When In6Ag6SbTe5S5At (P1) is calculated with HSEsol, the magnetic moment is 0.00 μB per formula unit.